At the r2SCAN meta-GGA level, CaIn$_{5}$ (Immm, orthorhombic) shows a volume-normalized absorption cross section of a small nanosphere in water (400–700 nm) of 7.4 μm²/μm³ and a volume-normalized absorption cross section of a small nanosphere in water (700–1350 nm) of 1.6 μm²/μm³.